First-principles data

Within PET-OMat-S (machine-learned potential), IrPtSi$_{2}$ in P4/mmm, tetragonal is found to have an elastic modulus C$_{11}$ of 225.3 GPa, an elastic modulus C$_{12}$ of 191.5 GPa, an elastic modulus C$_{13}$ of 171.0 GPa, an elastic modulus C$_{33}$ of 249.3 GPa and an elastic modulus C$_{44}$ of -14.46 GPa. Within DFT (PBE), NaCl-type strontium telluride is found to have a static ε$_{r}$ of 12.0. Within DFT (PBE), the (11$\bar{2}$0) surface plane of BeMgO$_{2}$ in P3m1, trigonal (4.5 Å thin film) is found to have a calculated smallest direct gap of 3.268 eV. Within DFT (PBE), CaCu$_{2}$AlSe$_{4}$ in I$\bar{4}$2m, tetragonal is found to have a volume of 24.0 Å³/atom. Within r2SCAN meta-GGA, CsLaO$_{2}$ in R$\bar{3}$m, rhombohedral is found to have a calculated energy gap of 3.04 eV. As measured, RbClO3 (R3m) has a density of 3.19 g/cm³ (given as specific gravity). RbClO$_{3}$ (rubidium chlorate) in R3m, rhombohedral was studied in r2SCAN meta-GGA, where its calculated density equals 3.24 g/cm³, its decomposition energy (negative if stable) equals 97 meV/atom and its cohesive energy (E$_{coh}$) equals 2.92 eV/atom. Within DFT (PBE), LiI in Fm-3m is found to have a magnetic moment of 0.00 μ_B/atom. Within r2SCAN meta-GGA, Mo3ReSi8 in P4/mmm is found to have a magnetic moment of 0.00 μ_B/atom. Within r2SCAN meta-GGA, PdPtSn2 in P-3m1 is found to have a N(E) within ~0.2 eV of E$_{F}$ of 0.394 states/eV per atom, a mean Fermi velocity ⟨v$_{F}$⟩ of 9.236 10⁵ m/s, a Voigt–Reuss–Hill shear modulus of 39.49 GPa, a Young's modulus (Voigt–Reuss–Hill average) of 107.5 GPa, an elastic modulus C$_{11}$ of 161.5 GPa and an elastic modulus C$_{12}$ of 120.8 GPa. LaY in P$\bar{6}$m2, hexagonal (at a pressure of 4 GPa) was studied in DFT-LDA, where its lowest optical phonon frequency at Γ (imaginary shown as negative) equals 46.03 cm⁻¹. As measured, ZnS (2H, P63mc) at ambient pressure has a band gap of 3.91 eV (2 K, gap at Gamma). wurtzite ZnS in P63mc (at 8 GPa) was studied in mBJ, where its calculated smallest direct gap equals 4.208 eV. Within PET-OMat-S (machine-learned potential), Al$_{2}$PSb in P3m1, trigonal (biaxial ε$_{∥}$ = -1.5%, (0001) plane) is found to have an E$_{strain}$ of 4.623 meV/atom and an average of the two in-plane principal stresses (tension taken as positive) of -1.995 GPa. Within DFT (PBE), TaFeAs$_{4}$ in Cm, monoclinic is found to have a highest magnetic moment on any atom of 1.33 μB, a magnetization of 0.00 T, an absolute DOS spin polarization at E$_{F}$ of 0.0 % and an energy of the lowest non-ferromagnetic order relative to the ferromagnetic state of -15 meV per magnetic atom. CaZnOSe in P63mc was studied in r2SCAN meta-GGA, where its calculated energy gap equals 2.73 eV. BaCN2 in R3m was studied in r2SCAN meta-GGA, where its magnetic moment equals 0.00 μ_B/atom. Y$_{3}$Ni$_{4}$I in P$\bar{6}$m2, hexagonal was studied in a learned potential, on slabs that it relaxed and DFT didn't, where its area-weighted surface energy of the Wulff shape (MLIP-relaxed slabs, no DFT relaxation) equals 0.80 J m⁻², its Wulff area fraction of the main facet family from slabs relaxed with a machine-learning potential but not with DFT equals 58 %, its flatness of the equilibrium crystal shape from slabs relaxed with a machine-learning potential rather than DFT equals 2.93, its elongation of the Wulff polyhedron based on surface slabs relaxed by a machine-learned force field instead of DFT equals 1 and its Wulff shape sphericity (MLIP-relaxed slabs, no DFT relaxation) equals 0.77.